Calculated properties

[HSE06] Cd2Si2PSbAs2 (space group #5), +1% strain applied along the [010] axis: d_max from Cd to its first coordination shell = 2.802 Å, average transverse strain = -0.338 %